Within r²SCAN, BaGaN [P4/nmm] is found to have a resistivity times mean free path, ρλ (along c) of 70.24 10⁻¹⁶ Ω m².

tetragonal LaAu$_2$ZnSi [I$\bar{4}$m2, No. 119] (with the lattice vectors of LaAu$_2$ZnAl) was studied in GGA-PBEsol, where its resistivity times mean free path, ρλ (along c) equals 22.12 10⁻¹⁶ Ω m².